| Crystal | Symmetry | Theory | Remark | Result |
|---|---|---|---|---|
| orthorhombic Mg2Ag3Au3 | Immm, no. 71 | r2SCAN meta-GGA | elastically unstable | elastic constant (C44) 49.9 GPa; elastic constant (C55) 49.5 GPa; elastic constant (C66) -2.3 GPa |
| La2Au3Al4Si2 | Cmmm | r2SCAN meta-GGA | - | elastic constant (C11) 166 GPa; elastic constant (C12) 78.8 GPa; elastic constant (C13) 66.2 GPa; elastic constant (C22) 183 GPa; elastic constant (C23) 71.9 GPa; elastic constant (C33) 166 GPa |
| tetragonal SrRu2Sb2 | I4/mmm, no. 139 | r2SCAN meta-GGA | - | elastic constant (C11) 174 GPa; elastic constant (C12) 69.1 GPa; elastic constant (C13) 53.5 GPa; elastic constant (C33) 108 GPa; elastic constant (C44) 41.0 GPa; elastic constant (C66) 68.9 GPa |
| Pd5Sn | Cmmm | r2SCAN meta-GGA | - | elastic constant (C11) 216 GPa; elastic constant (C12) 154 GPa; elastic constant (C13) 139 GPa; elastic constant (C22) 211 GPa; elastic constant (C23) 165 GPa; elastic constant (C33) 212 GPa |
| monoclinic CrSnTe3 | P21/m, no. 11 | r2SCAN+rVV10 | - | elastic constant (C11) 79.4 GPa; elastic constant (C12) 24.2 GPa; elastic constant (C13) 21.4 GPa; elastic constant (C22) 79.3 GPa; elastic constant (C23) 16.8 GPa; elastic constant (C33) 38.4 GPa |
| tetragonal Rb2SrTa2O7 | I4/mmm, no. 139 | r2SCAN meta-GGA | - | elastic constant (C11) 291 GPa; elastic constant (C12) 57.4 GPa; elastic constant (C13) 39.9 GPa; elastic constant (C33) 113 GPa; elastic constant (C44) 25.7 GPa; elastic constant (C66) 83.6 GPa |
| cubic NaCaIrH6 | F-43m, no. 216 | r2SCAN meta-GGA | - | elastic constant (C11) 89.2 GPa; elastic constant (C12) 26.1 GPa; elastic constant (C44) 33.0 GPa |
| monoclinic Sc2Zr3Ru2 | C2/m, no. 12 | r2SCAN meta-GGA | - | elastic constant (C11) 125 GPa; elastic constant (C12) 83.9 GPa; elastic constant (C13) 86.9 GPa; elastic constant (C22) 128 GPa; elastic constant (C23) 84.4 GPa; elastic constant (C33) 147 GPa |
| monoclinic Pt2TiS6 | C2/m, no. 12 | r2SCAN+rVV10 | - | elastic constant (C46) 4.3 GPa |
| NiCoP2S6 | C2 | r2SCAN+rVV10 | - | elastic constant (C11) 146 GPa; elastic constant (C12) 40.9 GPa; elastic constant (C13) 6.8 GPa; elastic constant (C22) 148 GPa; elastic constant (C23) 7.4 GPa; elastic constant (C33) 37.7 GPa |
| monoclinic LiGaBr4 | P21/c, no. 14 | r2SCAN+rVV10 | - | elastic constant (C11) 35.8 GPa; elastic constant (C12) 7.4 GPa; elastic constant (C13) 8.9 GPa; elastic constant (C22) 19.9 GPa; elastic constant (C23) 7.8 GPa; elastic constant (C33) 26.3 GPa |
| orthorhombic V2CrGa | Ama2, no. 40 | r2SCAN meta-GGA | - | elastic constant (C44) 96.8 GPa; elastic constant (C55) 69.2 GPa; elastic constant (C66) 91.1 GPa |
| tetragonal RuSbO4 | I41md, no. 109 | r2SCAN meta-GGA | - | elastic constant (C11) 471 GPa; elastic constant (C12) 23.2 GPa; elastic constant (C13) 150 GPa; elastic constant (C33) 497 GPa; elastic constant (C44) 99.8 GPa; elastic constant (C66) 34.4 GPa |
| monoclinic Y4SbTeSe2 | P2/m, no. 10 | r2SCAN+rVV10 | - | elastic constant (C46) 27.2 GPa |
| V2S3 | P21/m | r2SCAN meta-GGA | - | elastic constant (C11) 128 GPa; elastic constant (C12) 42.3 GPa; elastic constant (C13) 42.2 GPa; elastic constant (C22) 163 GPa; elastic constant (C23) 43.2 GPa; elastic constant (C33) 126 GPa |
| tetragonal BaRhIrAs2 | I-4m2, no. 119 | r2SCAN meta-GGA | - | elastic constant (C11) 183 GPa; elastic constant (C12) 76.7 GPa; elastic constant (C13) 56.2 GPa; elastic constant (C33) 109 GPa; elastic constant (C44) 33.9 GPa; elastic constant (C66) 83.6 GPa |
| tetragonal TaNb4C4 | I4/m, no. 87 | r2SCAN meta-GGA | - | elastic constant (C16) 28.3 GPa |
| monoclinic Lu(SeO3)F | P21/c, no. 14 | r2SCAN meta-GGA | - | elastic constant (C11) 233 GPa; elastic constant (C12) 37.7 GPa; elastic constant (C13) 33.1 GPa; elastic constant (C22) 122 GPa; elastic constant (C23) 36.9 GPa; elastic constant (C33) 143 GPa |
| monoclinic Cs2UO2Br4 | P21/c, no. 14 | r2SCAN+rVV10 | - | elastic constant (C11) 20.3 GPa; elastic constant (C12) 12.2 GPa; elastic constant (C13) 10.8 GPa; elastic constant (C22) 20.7 GPa; elastic constant (C23) 9.2 GPa; elastic constant (C33) 32.0 GPa |
| TiRhPdSn | I-4m2 | r2SCAN meta-GGA | - | elastic constant (C11) 227 GPa; elastic constant (C12) 137 GPa; elastic constant (C13) 160 GPa; elastic constant (C33) 238 GPa; elastic constant (C44) 71.6 GPa; elastic constant (C66) 63.2 GPa |
| K2MgSn2S6 | C2/m | r2SCAN+rVV10 | - | elastic constant (C11) 97.8 GPa; elastic constant (C12) 31.0 GPa; elastic constant (C13) 19.1 GPa; elastic constant (C22) 93.0 GPa; elastic constant (C23) 15.9 GPa; elastic constant (C33) 62.5 GPa |
| tetragonal TaPd3Pt4 | I4/mmm, no. 139 | r2SCAN meta-GGA | - | elastic constant (C11) 321 GPa; elastic constant (C12) 191 GPa; elastic constant (C13) 191 GPa; elastic constant (C33) 317 GPa; elastic constant (C44) 103 GPa; elastic constant (C66) 118 GPa |
| tetragonal CdZnGe2As4 | I-4, no. 82 | r2SCAN meta-GGA | - | elastic constant (C11) 99.7 GPa; elastic constant (C12) 47.5 GPa; elastic constant (C13) 49.4 GPa; elastic constant (C33) 94.8 GPa; elastic constant (C44) 48.5 GPa; elastic constant (C66) 46.6 GPa |
| monoclinic CuInZrTe3 | P21/m, no. 11 | r2SCAN+rVV10 | - | elastic constant (C11) 42.0 GPa; elastic constant (C12) 18.0 GPa; elastic constant (C13) 31.0 GPa; elastic constant (C22) 76.7 GPa; elastic constant (C23) 19.0 GPa; elastic constant (C33) 52.6 GPa |